Calculated properties

formula, space group, functional, result
Li3P11, Cm, rev-vdW-DF2, volume of the conventional unit cell (Z = 2) 570.1 Å³; volume per atom 20.36 Å³
CaSn2As2, R-3m, r2SCAN+rVV10, "unit cell volume (hexagonal axes, 15 atoms) 388.9 Å³"
Sc3CoBC3, Cm, PET-OMat-S (machine-learned potential), cell volume (16 atoms) 184.8 Å³
Ba4NAt4Cl, I222, r2SCAN+rVV10, cell volume 835.6 Å³; number of formula units Z 2
LiSc2NbN4, Fmm2, DFT-HSE06, cell volume (Z = 4) 346.9 Å³
CeFeGeH2, P6_3/mmc, DFT-r2SCAN, cell volume V (Z = 2) 130.8 Å³
Ti3In3Al2, P-62m, DFT-r2SCAN, volume of the conventional unit cell 147.8 Å³; number of atoms in the cell 8; volume per atom 18.47 Å³
Pu2OBr3, C2/m, r2SCAN+rVV10, volume of the conventional unit cell 625.7 Å³; number of atoms in the cell 24
NbPtGe, P-6m2, SevenNet-l3i5 (machine-learned potential), unit cell volume (Z = 1) 49.68 Å³
BiAlTe3, P2_1/m, DFT-PBEsol, volume of the conventional unit cell 362.1 Å³; number of atoms in the cell 10
NiPt2Al6, P-3m1, DFT-PBEsol, volume of the unit cell (Z = 1) 147.2 Å³; volume per atom 16.36 Å³
Sr2AuSb, Fm-3m, DFT-r2SCAN, cell volume 490.8 Å³; number of formula units Z 4
RhPd2Pt6, C2/m, DFT-r2SCAN, unit cell volume (18 atoms) 272.0 Å³
AgHF2, R-3m, DFT-PBE, "unit cell volume (hexagonal axes, 12 atoms) 179.9 Å³"
FeNiB, Ima2, DFT-PBEsol, volume of the unit cell 103.5 Å³; number of formula units Z 4
SrTa2Sb2O9, Fmm2, DFT-PBEsol, unit cell volume (56 atoms) 773.4 Å³